Calculated properties

Q: What does r2SCAN+rVV10 give for α-antimony sesquioxide?
A: The unit cell volume is 1366 Å³, the number of formula units Z is 16 and the volume per atom is 17.08 Å³.

Q: What does DFT (PBEsol) give for cubic KW₂O₆ (No. 225)?
A: The unit-cell volume (Z = 4) is 458.6 Å³.

Task: estimate the DFT (PBE) result for BaPd2As2 (C2/m).
Answer: unit cell volume 219.5 Å³ and number of atoms in the cell 10

Q: What does DFT-LDA give for cubic AlN (aluminium nitride) (No. 225)?
A: The unit cell volume (Z = 4) is 64.91 Å³.

Task: estimate the MN15 result for trigonal SrZnCdF₆ (No. 149).
Answer: unit cell volume (9 atoms) 137.2 Å³

Task: estimate the r2SCAN+U result for NiFeReO6 (P42nm).
Answer: unit cell volume (Z = 2) 189.9 Å³ and volume per atom 10.55 Å³

Task: estimate the r2SCAN meta-GGA result for monoclinic CsH₂N (No. 8).
Answer: cell volume V (8 atoms) 150.0 Å³

Q: What does PET-MAD-S 1.6 (machine-learned potential) give for orthorhombic KRbGeAs₂ (No. 46)?
A: The unit cell volume (Z = 4) is 650.9 Å³.

Task: estimate the PET-OMat-S (machine-learned potential) result for monoclinic KNa₂Au₃C₆ (No. 12).
Answer: unit cell volume (Z = 2) 507.4 Å³

Task: estimate the rev-vdW-DF2 result for BN (F-43m).
Answer: volume of the conventional unit cell 47.57 Å³ and number of formula units Z 4

Q: What does PET-OMAD-S (machine-learned potential) give for monoclinic MoTi₇N₈ (No. 10)?
A: The unit-cell volume is 149.6 Å³ and the number of formula units Z is 1.

Task: estimate the r2SCAN meta-GGA result for Ta7Mo (Pmmm).
Answer: unit cell volume (Z = 1) 141.6 Å³

Q: What does r2SCAN+rVV10 give for alpha-gallium(III) fluoride?
A: The cell volume V (hexagonal axes) is 266.9 Å³ and the number of atoms in the cell is 24.

Q: What does HSEsol give for tetragonal Au₃P₂ (No. 115)?
A: The conventional cell volume is 87.88 Å³ and the number of formula units Z is 1.

Q: What does DFT (PBEsol) give for orthorhombic Hf₂Zr₃N₅ (No. 71)?
A: The unit cell volume is 232.3 Å³ and the number of formula units Z is 2.

Task: estimate the TM result for cubic LiMnAu₂ (No. 225).
Answer: cell volume 242.0 Å³, number of atoms in the cell 16 and volume per atom 15.12 Å³

Q: What does PET-OMat-S (machine-learned potential) give for Ru3Co2Ni (P-3m1)?
A: The unit-cell volume (6 atoms) is 74.61 Å³ and the volume per atom is 12.43 Å³.

Q: What does DFT (PBEsol) give for tetragonal SrAg₄ (No. 139)?
A: The conventional cell volume (Z = 2) is 214.3 Å³.

Q: What does r2SCAN meta-GGA give for triclinic NiGa₇Si₈O₂₈ (No. 1)?
A: The unit cell volume is 482.7 Å³, the number of formula units Z is 1 and the volume per atom is 10.97 Å³.

Q: What does DFT (PBEsol) give for monoclinic TiSiC₂ (No. 8)?
A: The volume of the conventional unit cell (24 atoms) is 278.5 Å³.

Q: What does r2SCAN meta-GGA give for orthorhombic Li₈La₇Ge₁₀ (No. 65)?
A: The cell volume is 1084 Å³ and the number of atoms in the cell is 50.

Q: What does PET-OMat-S (machine-learned potential) give for triclinic SiO₂ (silicon(IV) oxide) (No. 1)?
A: The volume of the conventional unit cell (12 atoms) is 210.1 Å³.

Q: What does vdW-DF-C09 give for orthorhombic strontium zirconium trioxide (No. 62)?
A: The cell volume (20 atoms) is 276.0 Å³ and the volume per atom is 13.80 Å³.

Task: estimate the DFT-LDA result for hexagonal In₂Se (diindium selenide) (No. 194).
Answer: unit-cell volume (6 atoms) 158.8 Å³ and volume per atom 26.47 Å³

Q: What does PET-OMat-S (machine-learned potential) give for MgCu2-type ZrZn₂?
A: The cell volume V is 406.9 Å³ and the number of atoms in the cell is 24.

Q: What does WC give for orthorhombic Sn₂Cd₂S₃Se (No. 25)?
A: The volume of the unit cell is 235.5 Å³ and the number of formula units Z is 1.

Task: estimate the r2SCAN meta-GGA result for Si3C (P-4m2).
Answer: volume of the unit cell 58.80 Å³, number of atoms in the cell 4 and volume per atom 14.70 Å³

Q: What does r2SCAN meta-GGA give for orthorhombic Sr₂NiPdAs₄ (No. 38)?
A: The unit cell volume (16 atoms) is 337.1 Å³ and the volume per atom is 21.07 Å³.

Q: What does B1WC give for trigonal CsKZn₂As₂ (No. 164)?
A: The conventional cell volume is 166.6 Å³, the number of formula units Z is 1 and the volume per atom is 27.77 Å³.

Q: What does r2SCAN meta-GGA give for orthorhombic Zr₃Ta₂Al (No. 65)?
A: The unit cell volume is 242.6 Å³ and the number of atoms in the cell is 12.

Task: estimate the DFT (PBEsol) result for Pd2Si (P-62m).
Answer: volume of the unit cell 124.9 Å³ and number of atoms in the cell 9

Task: estimate the r2SCAN meta-GGA result for orthorhombic Be₂PN₃ (No. 36).
Answer: unit cell volume (Z = 4) 187.7 Å³